According to r2SCAN meta-GGA, BiSiF₇ (space group P2₁, no. 4) has a vibrational free energy (50 K) of 61 meV/atom, a vibrational free energy (100 K) of 59 meV/atom, a vibrational free energy (200 K) of 47 meV/atom, a vibrational free energy (298 K) of 27 meV/atom, a vibrational free energy (600 K) of -70 meV/atom and a vibrational free energy (1000 K) of -255 meV/atom.